Q: What does r2SCAN give for Mg<sub>2</sub>STe (I-42d, no. 122)?
A: The unit cell volume is 441.3 Å³, the number of formula units Z is 4 and the volume per atom is 27.58 Å³.

Q: What does MACE-MPA-0 (machine-learned potential) give for rutile osmium dioxide?
A: The unit cell volume is 65.24 Å³ and the number of atoms in the cell is 6.

Q: What does PBEsol give for Cd3MgS2Se2 (R-3m)?
A: The cell volume V (hexagonal axes) is 493.6 Å³, the number of formula units Z is 3 and the volume per atom is 20.57 Å³.

Q: What does HSE06 give for Cs<sub>6</sub>P<sub>2</sub>Se<sub>5</sub>S (Cm, no. 8)?
A: The unit cell volume (28 atoms) is 1082 Å³ and the volume per atom is 38.65 Å³.

Q: What does r2SCAN+U give for Cu9Mg8Fe3Sb4O27 (P1)?
A: The unit-cell volume is 593.6 Å³ and the number of formula units Z is 1.

Task: estimate the SevenNet-0 (machine-learned potential) result for ScLiS<sub>2</sub> (P3m1, no. 156).
Answer: unit cell volume 78.79 Å³, number of formula units Z 1 and volume per atom 19.70 Å³

Q: What does HSE06 give for Bi<sub>12</sub>RuO<sub>20</sub> (I23, no. 197)?
A: The cell volume V (Z = 2) is 1080 Å³.

Task: estimate the r2SCAN+U result for KFe(SO<sub>4</sub>)<sub>2</sub> (potassium iron(III) sulfate) (C2/m, no. 12).
Answer: volume of the conventional unit cell 331.2 Å³ and number of atoms in the cell 24

Q: What does r2SCAN+D3(BJ)-ATM+SOC give for Ti<sub>4</sub>CN<sub>2</sub> (I-4m2, no. 119)?
A: The unit cell volume is 152.8 Å³ and the number of formula units Z is 2.

Task: estimate the PBE+U result for LiPdCoF<sub>6</sub> (P4<sub>2</sub>nm, no. 102).
Answer: volume of the unit cell (18 atoms) 214.2 Å³ and volume per atom 11.90 Å³

Q: What does PBEsol give for KAlSeTe (I2<sub>1</sub>2<sub>1</sub>2<sub>1</sub>, no. 24)?
A: The unit cell volume is 509.5 Å³ and the number of atoms in the cell is 16.

Task: estimate the r2SCAN+rVV10 result for MgCu2PbTe4 (I-42m).
Answer: unit cell volume 485.4 Å³ and number of atoms in the cell 16